| Crystal | Symmetry | Functional | Result |
|---|---|---|---|
| TlMgVCl6 | C2/c | r2SCAN+U+rVV10 | sizes of spin moments (with spin-orbit coupling, V) 1.75 μB; net spin moment (with spin-orbit coupling) 2.00 μB per formula unit |
| Al3Ir4Fe | P4/mmm | r²SCAN | sizes of spin moments (with spin-orbit coupling, Fe) 3.41 μB; sizes of spin moments (with spin-orbit coupling, Ir) 0.28 μB; net spin moment (with spin-orbit coupling) 4.52 μB per formula unit |
| NpSr2Cs3O6 | C2/m | r2SCAN+U | sizes of spin moments (with spin-orbit coupling, Np) 1.73 μB; net spin moment (with spin-orbit coupling) 1.88 μB per formula unit |
| CaCuCmO3Cl | P4/nmm | r²SCAN | sizes of spin moments (with spin-orbit coupling, Cu) 0.48 μB; sizes of spin moments (with spin-orbit coupling, Cm) 6.14 μB |
| CaSr2SbO6 | P21/c | r²SCAN | sizes of spin moments (with spin-orbit coupling, O) 0.16 μB; net spin moment (with spin-orbit coupling) 1.00 μB per formula unit |
| PaNiCd2O6 | C2/m | r2SCAN+U | sizes of spin moments (with spin-orbit coupling, Ni) 1.02 μB; net spin moment (with spin-orbit coupling) 1.01 μB per formula unit |
| AuNi8Ca3 | R3m | r²SCAN | sizes of spin moments (with spin-orbit coupling, Ni) 0.41 μB; net spin moment (with spin-orbit coupling) 2.76 μB per formula unit |
| SnPuK2Br8 | P2/m | r2SCAN+U | sizes of spin moments (with spin-orbit coupling, Pu) 4.61 μB; sizes of spin moments (with spin-orbit coupling, Sn) 0.21 μB |
| TaAmK5P4 | Cc | r2SCAN+rVV10 | sizes of spin moments (with spin-orbit coupling, Am) 6.28 μB; net spin moment (with spin-orbit coupling) 6.85 μB per formula unit |
| Ir2FeGe4 | C2/m | r²SCAN | sizes of spin moments (with spin-orbit coupling, Fe) 2.30 μB |
| CeBi2O4Cl | P4/mmm | r2SCAN+U | sizes of spin moments (with spin-orbit coupling, Ce) 0.74 μB |
| neptunium diboride | P6/mmm | r²SCAN | sizes of spin moments (with spin-orbit coupling, Np) 2.37 μB; net spin moment (with spin-orbit coupling) 2.62 μB per formula unit |
| PuRb2I2Br4 | C2/m | r2SCAN+rVV10 | sizes of spin moments (with spin-orbit coupling, Pu) 3.86 μB |
| YbNaFr2At6 | Fm-3m | r2SCAN+rVV10 | sizes of spin moments (with spin-orbit coupling, Yb) 0.36 μB; net spin moment (with spin-orbit coupling) 0.46 μB per formula unit |
| MnMo2WB4 | Amm2 | r²SCAN | sizes of spin moments (with spin-orbit coupling, Mn) 2.63 μB; net spin moment (with spin-orbit coupling) 2.36 μB per formula unit |
| MnTiWO6 | P-31c | r2SCAN+U | sizes of spin moments (with spin-orbit coupling, Mn) 4.28 μB |
| Pu2InKCl8 | P2/m | r2SCAN+U | sizes of spin moments (with spin-orbit coupling, Pu) 4.53 μB |
| SnMnCu2Se3S | Cm | r²SCAN | sizes of spin moments (with spin-orbit coupling, Mn) 4.17 μB |
| FrMnSe2O8 | C2/m | r2SCAN+U | sizes of spin moments (with spin-orbit coupling, Mn) 3.41 μB |
| Ca3Pu2MoN6 | C2/m | r²SCAN | sizes of spin moments (with spin-orbit coupling, Pu) 3.62 μB; sizes of spin moments (with spin-orbit coupling, Mo) 0.87 μB |
| GaPt4Pu2Si3 | P-4m2 | r²SCAN | sizes of spin moments (with spin-orbit coupling, Pu) 4.73 μB |
| ZnNbTiHf | P4mm | r²SCAN | sizes of spin moments (with spin-orbit coupling, Hf) 0.18 μB; sizes of spin moments (with spin-orbit coupling, Ti) 0.61 μB |
| Na2PbPuTe4 | P2/m | r2SCAN+rVV10 | sizes of spin moments (with spin-orbit coupling, Pu) 4.41 μB |
| NpAc3Rb3S8 | R-3m | r2SCAN+rVV10 | sizes of spin moments (with spin-orbit coupling, Np) 2.80 μB; net spin moment (with spin-orbit coupling) 2.87 μB per formula unit |
| Ti2MnTe6 | P-3m1 | r2SCAN+rVV10 | sizes of spin moments (with spin-orbit coupling, Mn) 3.55 μB; net spin moment (with spin-orbit coupling) 3.26 μB per formula unit |
| CuIr2Ba | R3m | r²SCAN | sizes of spin moments (with spin-orbit coupling, Ir) 0.47 μB; net spin moment (with spin-orbit coupling) 0.92 μB per formula unit |
| MnTaSi | Pnma | r²SCAN | sizes of spin moments (with spin-orbit coupling, Mn) 2.25 μB; net spin moment (with spin-orbit coupling) 2.08 μB per formula unit |
| Ta2CuSr3O9 | C2/m | r²SCAN | sizes of spin moments (with spin-orbit coupling, Cu) 0.72 μB |
| Ta2VO6 | P-31m | r2SCAN+U | sizes of spin moments (with spin-orbit coupling, V) 2.31 μB |
| InVI2F | P4/mmm | r2SCAN+U+rVV10 | sizes of spin moments (with spin-orbit coupling, V) 2.19 μB |
| nickel antimonide sulfide | P21/c | r²SCAN | sizes of spin moments (with spin-orbit coupling, Ni) 0.27 μB |
| NpTlK2Se4 | P2/m | r2SCAN+rVV10 | sizes of spin moments (with spin-orbit coupling, Np) 3.25 μB |